DFT results

formula	method	shortest distance across [Å]	interface dipole [eV]
hexagonal C(0001) on a zircon-type YVO₄(100) substrate	r²SCAN+rVV10	2.78	-0.394
L12 NbIr₃(110) on a fluorite CaF₂(110) substrate	r²SCAN+rVV10	2.11	1.64